Calculated properties

Q: What does r²SCAN+rVV10 give for RbNdTe4 (P4/nbm, no. 125)?
A: The formation energy is -1.15 eV per atom.

Task: estimate the r2SCAN meta-GGA result for Mg2Rh2In (Immm, no. 71).
Answer: bulk elastic modulus 101 GPa

Task: estimate the r²SCAN+SOC result for HfNb3O6 (R-3, no. 148).
Answer: magnitude of the valence-band spin splitting 0.00 meV, spin-splitting coefficient α_VB 0.00 eV Å, spin splitting of the conduction band 0.00 meV and linear spin-splitting coefficient of the conduction band 0.00 eV Å

Task: estimate the r²SCAN+rVV10 shifted to the HSE06 gap result for Cs3Ca2NpS6 (C2/m).
Answer: calculated absorption onset energy minus bandgap 0.22 eV, direct optical absorption onset E_onset at 10 μm⁻¹ 2.81 eV, α_dir(589 nm) 0.40 per μm and η_max of an ideal 0.5 μm thick solar cell (direct transitions only) 15.8 %

Q: What does r²SCAN+rVV10 give for ordered Ba0.5Sr0.5Se0.5S0.5 (R3m, no. 160)?
A: The shear modulus G is 28.3 GPa, the E-modulus is 70.6 GPa, the Poisson's ratio (μ) is 0.25, the density ρ is 4.43 g/cm³, the incompressibility K is 46.5 GPa and the elastic anisotropy (universal index) is 0.81.

Q: What does r2SCAN meta-GGA give for Nb5B3 (Amm2, no. 38)?
A: The atomic volume is 13.1 Å³ per atom.

Task: estimate the HSE06 hybrid DFT result for ordered Sc0.75Ga0.25N (C2/m, no. 12).
Answer: calculated minimum direct band gap 2.378 eV

Q: What does r2SCAN meta-GGA give for TaIrGe (F-43m, no. 216)?
A: The bulk elastic modulus is 216 GPa.

Q: What does r2SCAN meta-GGA give for LiHgZn2F8 (Cmmm, no. 65)?
A: The electric field gradient V_zz at Li is -0.039 ×10²¹ V/m², the abs(C_Q) for Li is 0.038 MHz, the highest NQR transition frequency for Li is 0.020 MHz, the electric field gradient V_zz at Zn is 4.58 ×10²¹ V/m² and the EFG asymmetry parameter η at the Zn site is 0.79.

Task: estimate the AM05 result for IrIn2 (P4/mmm, no. 123).
Answer: wavenumber of the lowest-lying optical phonon at the Brillouin zone centre (negative if imaginary) 90.17 cm-1

Q: What does r2SCAN meta-GGA give for ScZrFeCo (F-43m, no. 216)?
A: The L* value is 76, the redness (a*) is 5, the CIE b* is 1 and the chroma C* is 5.

Q: What does r2SCAN meta-GGA give for double perovskite Sr2InNbO6 (P21/c, no. 14)?
A: The calculated energy band gap is 4.22 eV.

Task: estimate the r²SCAN+rVV10 result for NiPtTe3 (R-3m, no. 166).
Answer: Fermi-level DOS projected onto Ni 3d orbitals (per eV per Ni atom) 0.54, Fermi-level DOS projected onto Pt 5d orbitals (per eV per Pt atom) 0.18, Fermi-level DOS projected onto Te 5s orbitals (per eV per Te atom) 0.021 and Fermi-level DOS projected onto Te 5p orbitals (per eV per Te atom) 0.32

Q: What does DFT (PBEsol) give for ordered AlP0.4As0.2Sb0.4 (R3m, no. 160)?
A: The C33 is 134.2 GPa, the C44 is 30.68 GPa, the isotropic Poisson ratio (VRH) is 0.273, the Vickers hardness H_V from an empirical formula is 5.413 GPa, the polycrystalline longitudinal elastic wave velocity v_l is 5.702 km/s and the polycrystalline shear wave velocity is 3.184 km/s.

Task: estimate the DFT (PBEsol) result for PdSi2P3 (Imm2, no. 44).
Answer: N(E) within ~0.2 eV of E_F 0.139 states/eV per atom, Hill-averaged shear modulus G_H 49.95 GPa, polycrystalline Young's modulus (Hill) 130.1 GPa, directionally averaged bare plasma frequency 2.141 eV, bulk resistivity × MFP, directional mean 53.70 10⁻¹⁶ Ω m² and isotropic Poisson ratio (VRH) 0.302

Task: estimate the r2SCAN meta-GGA result for LaCo3Si2 (P6/mmm, no. 191).
Answer: real part of the dielectric function at 633 nm -2.5 and imaginary permittivity ε″ at 633 nm 14